First-principles data

Calculations on MgRb<sub>2</sub>Br<sub>4</sub> [No. 139] with r2SCAN+rVV10 yield a conduction-band effective mass parallel to the ab plane of 0.34 m_e and an effective electron mass in the c direction of 0.43 m_e. With r²SCAN, we obtain for Os<sub>2</sub>La<sub>3</sub>O<sub>10</sub> [No. 12] a shear modulus of 57 GPa and an E of 150 GPa. With r2SCAN+rVV10, we obtain for Pd<sub>3</sub>MnTe<sub>8</sub> [No. 12] a magnetic moment per atom of 0.00 μB/atom. With r²SCAN, we obtain for In<sub>9</sub>Ag<sub>2</sub>Eu<sub>3</sub> [No. 71] a Eu 5d partial density of states at the Fermi level per eV per Eu atom of 0.32, a Eu 4f partial density of states at the Fermi level per eV per Eu atom of 0.29, an Ag 4d partial density of states at the Fermi level per eV per Ag atom of 0.035, an In 5s partial density of states at the Fermi level per eV per In atom of 0.041 and an In 5p partial density of states at the Fermi level per eV per In atom of 0.18. Calculations on CuNiZr<sub>4</sub> [No. 97] with WC yield an electronic density of states near the Fermi level (within about 0.2 eV) of 1.091 states/eV per atom. With HSEsol, we obtain for the (11-20) surface of FeTaGe [No. 186] (film thickness 4.1 Å) an electronic density of states near the Fermi level (within about 0.2 eV) of 0.342 states/eV per atom, a spin polarization near E<sub>F</sub> of 19.56 % and a largest local spin magnetic moment μ<sub>spin</sub> of 3.164 Bohr magnetons. With r2SCAN+rVV10, we obtain for AgCs<sub>2</sub>I<sub>3</sub> [No. 62] a formation energy from the elements of -1.30 eV atom⁻¹. Calculations on Sn<sub>2</sub>ZrTe<sub>6</sub> [No. 148] with HSE06+D3(BJ) yield a C<sub>33</sub> of 49.93 GPa, a C<sub>44</sub> of 1.72 GPa and a Poisson's ratio from the Hill-averaged bulk and shear moduli of 0.427. With M06-SX, we obtain for WZrSe<sub>2</sub>Te<sub>2</sub> [No. 10] a calculated E<sub>gap</sub> of 0.00 eV. Calculations on NbTaCs<sub>6</sub>Se<sub>8</sub> [No. 215] with r²SCAN yield a CBM effective mass of 0.97 m_e. With r2SCAN + SOC, we obtain for holes in Mg(H2PO4)2·2H2O [P21/c] (remark: The holes are so heavy that they may hop rather than move in bands, which the calculation assumes) a Seebeck coefficient (1e+18 cm⁻³ doping, 300 K) of 801 uV/K, a Seebeck coefficient (1e+19 cm⁻³ doping, 300 K) of 603 uV/K, a Seebeck coefficient (1e+20 cm⁻³ doping, 300 K) of 404 uV/K and a Seebeck coefficient (1e+21 cm⁻³ doping, 300 K) of 205 uV/K. Calculations on the (201) surface of AlSr<sub>3</sub>As<sub>3</sub> [No. 64] (Sr termination above As, Sr, As, Al, Sr, As and Sr) with r2SCAN+rVV10 yield a specific surface energy of 0.84 J/m^2. Calculations on GeSiCSn [Cc] (at 5 GPa) with HSE06 (remark: without LO-TO splitting) yield a highest phonon wavenumber at q = 0 (without LO–TO splitting) of 796 cm⁻¹. Calculations on PdIBr<sub>4</sub> [No. 2] with r2SCAN+rVV10 yield an electron affinity of an isolated layer of 5.62 eV, a layer thickness between outermost atomic planes of 5.46 Å, a d<sub>interlayer</sub> (bulk) of 8.40 Å and a shortest interatomic distance between layers of 3.53 Å. With PBEsol, we obtain for the (10-10) surface of PbSe (lead selenide) [No. 194] (film thickness 3.6 Å) a work function of 4.39 eV. Calculations on BeZnMgO<sub>3</sub> [No. 182] with r²SCAN yield a magnetic moment per atom of 0.00 μB/atom. Calculations on Co<sub>3</sub>FrO<sub>6</sub> [No. 12] with HSE06 yield a calculated E<sub>gap</sub> of 2.65 eV. With HSE06, we obtain for Rb3Ag2F9 [P-3m1] a max abs(m) in Ag atomic spheres of 0.89 Bohr magnetons and a max abs(m) in F atomic spheres of 0.25 Bohr magnetons. With r2SCAN+rVV10, we obtain for Rb<sub>8</sub>HBr<sub>3</sub>Cl<sub>4</sub> [No. 166] a m<sub>h</sub>* (ab plane) of 26 m_e. Calculations on the (120) surface of Pt<sub>2</sub>MoSi<sub>3</sub> [No. 26] (Si termination above Mo) with r²SCAN yield a work function of 4.68 eV. With r²SCAN, we obtain for Ru<sub>8</sub>Pt [No. 139] an average volume per atom of 13.7 Å^3/atom. Calculations on Ru<sub>2</sub>NpGd [No. 123] with r²SCAN yield an imaginary part of the dielectric constant due to interband transitions at 0.5 eV of 86, an imaginary part of the dielectric constant due to interband transitions at 0.75 eV of 58, an imaginary part of the dielectric constant due to interband transitions at 1 eV of 33, an imaginary part of the dielectric constant due to interband transitions at 1.25 eV of 28, an imaginary part of the dielectric constant due to interband transitions at 1.5 eV of 28 and an imaginary part of the dielectric constant due to interband transitions at 2 eV of 23. With r²SCAN, we obtain for RbCuF3 [I4/mcm] (at 300 K) a cubic force at classical thermal amplitudes (% of harmonic) of 26, a four-phonon percentage of the total scattering rate of heat-carrying phonons of 15 and a 100 × κ<sub>C</sub>/(κ<sub>P</sub> + κ<sub>C</sub>) of 11. With PET-MAD-S 1.6+D3(BJ) (machine-learned potential), we obtain for NaIBr<sub>6</sub> [No. 148] a lowest Γ-point phonon frequency excluding acoustic modes (imaginary reported as negative) of 43.58 cm⁻¹.